DFT results

| Compound | Space group | Case | Theory | Result |
|---|---|---|---|---|
| Sr2BN2F | Pnma | - | r2SCAN meta-GGA | molar heat capacity at constant volume at 50 K 25.2 J/(mol K); molar heat capacity at constant volume at 100 K 63.6 J/(mol K); molar heat capacity at constant volume at 200 K 101.4 J/(mol K); molar heat capacity at constant volume at 298 K 116.4 J/(mol K); molar heat capacity at constant volume at 600 K 135.0 J/(mol K); molar heat capacity at constant volume at 1000 K 142.8 J/(mol K) |
| K2Ag2CuPdS4 | Cm | - | PBEsol+DMFT | Sommerfeld coefficient γ 9.97 mJ/(mol K²) |
| Mg2Ge2As3P | C2 | - | r2SCAN meta-GGA | vibrational entropy at 50 K 25.6 J/(mol K); vibrational entropy at 100 K 77.6 J/(mol K); vibrational entropy at 200 K 172.0 J/(mol K); vibrational entropy at 298 K 241.6 J/(mol K); vibrational entropy at 600 K 373.6 J/(mol K); vibrational entropy at 1000 K 474.4 J/(mol K) |
| iron indium boride Fe2InB2 | No. 65 | same cell size and shape as Fe2AlB2 | PBEsol+DMFT | Sommerfeld coefficient γ 23.755 mJ/(mol K²) |
| Sr2OTe | No. 129 | - | r²SCAN+rVV10 | vibrational entropy at 50 K 20.8 J/(mol K); vibrational entropy at 100 K 56.8 J/(mol K); vibrational entropy at 200 K 110.0 J/(mol K); vibrational entropy at 298 K 145.6 J/(mol K); vibrational entropy at 600 K 212.8 J/(mol K); vibrational entropy at 1000 K 263.2 J/(mol K) |
| manganese protactinium selenide Mn2PaSe6 | No. 12 | - | r²SCAN+rVV10 | hull distance 85 meV atom⁻¹; cohesive energy per atom 4.29 eV/atom; DOS at E_F 0.47 per eV per atom; band value of the electronic specific heat coefficient 9.90 mJ/(mol K²); volumetric mass density 6.16 g/cm³; formation energy with SOC -0.963 eV/atom |
| ruthenium iridium oxide RuIrO4 | No. 65 | (010) surface, 9.5 Å thick layer | PBEsol+DMFT | Sommerfeld coefficient γ 13.734 mJ/(mol K²) |
| Mg-In-Al compound Mg15In4Al | No. 123 | - | r2SCAN meta-GGA | hull distance 7 meV atom⁻¹; cohesive energy per atom 2.03 eV/atom; DOS at E_F 0.39 per eV per atom; band value of the electronic specific heat coefficient 18.4 mJ/(mol K²); volumetric mass density 3.23 g/cm³ |
| La-Co-Ga compound LaCoGa | No. 62 | - | r2SCAN meta-GGA | hull distance 89 meV atom⁻¹; cohesive energy per atom 4.20 eV/atom; DOS at E_F 0.59 per eV per atom; band value of the electronic specific heat coefficient 4.20 mJ/(mol K²); volumetric mass density 7.38 g/cm³ |
| LaCo2Si | R-3m | - | r2SCAN meta-GGA | hull distance 99 meV atom⁻¹; cohesive energy per atom 4.89 eV/atom; DOS at E_F 0.78 per eV per atom; band value of the electronic specific heat coefficient 7.40 mJ/(mol K²); volumetric mass density 6.38 g/cm³ |
| Sr-Rh-Cu-Zn compound Sr2Rh3CuZn4 | No. 115 | - | r2SCAN meta-GGA | hull distance 64 meV atom⁻¹; cohesive energy per atom 3.31 eV/atom; DOS at E_F 0.35 per eV per atom; band value of the electronic specific heat coefficient 8.3 mJ/(mol K²); volumetric mass density 7.21 g/cm³ |
| La2RhCuAs2O2 | No. 115 | - | r2SCAN meta-GGA | molar heat capacity at constant volume at 50 K 59.2 J/(mol K); molar heat capacity at constant volume at 100 K 116.8 J/(mol K); molar heat capacity at constant volume at 200 K 165.6 J/(mol K); molar heat capacity at constant volume at 298 K 182.4 J/(mol K); molar heat capacity at constant volume at 600 K 195.2 J/(mol K); molar heat capacity at constant volume at 1000 K 197.6 J/(mol K) |
| Sr2MgIr3Sn4 | P-4m2 | - | r2SCAN meta-GGA | hull distance 89 meV atom⁻¹; cohesive energy per atom 4.45 eV/atom; DOS at E_F 0.62 per eV per atom; band value of the electronic specific heat coefficient 14.6 mJ/(mol K²); volumetric mass density 8.98 g/cm³; formation energy with SOC -0.474 eV/atom |
| barium silver gold nitride Ba8AgAu2N | No. 65 | - | r2SCAN meta-GGA | hull distance 59 meV atom⁻¹; cohesive energy per atom 2.99 eV/atom; DOS at E_F 0.87 per eV per atom; band value of the electronic specific heat coefficient 24.5 mJ/(mol K²); volumetric mass density 5.01 g/cm³; formation energy with SOC -0.416 eV/atom |
| Y2Be2GeO7 | No. 113 | - | r2SCAN meta-GGA | vibrational entropy at 50 K 7 J/(mol K); vibrational entropy at 100 K 37 J/(mol K); vibrational entropy at 200 K 114 J/(mol K); vibrational entropy at 298 K 185 J/(mol K); vibrational entropy at 600 K 352 J/(mol K); vibrational entropy at 1000 K 493 J/(mol K) |
| titanium aluminum carbide Ti6Al2C | No. 225 | - | r2SCAN meta-GGA | vibrational entropy at 50 K 11.7 J/(mol K); vibrational entropy at 100 K 58.5 J/(mol K); vibrational entropy at 200 K 156.6 J/(mol K); vibrational entropy at 298 K 230.4 J/(mol K); vibrational entropy at 600 K 376.2 J/(mol K); vibrational entropy at 1000 K 488.7 J/(mol K) |